Computed values

PBEsol predicts that magnesia (space group #225) has a CBM effective mass of 0.34 m₀.
PBEsol gives GaAl2As2Sb (space group #119) a CBM effective mass of 0.07 m₀.
r²SCAN predicts that Na2ZnSiSe4 (space group #121) has a CBM effective mass of 0.43 m₀.
PBE predicts that wurtzite MgSe (space group P63mc) (-2% biaxial strain in the (0001) plane) has a CBM effective mass of 0.20 m₀.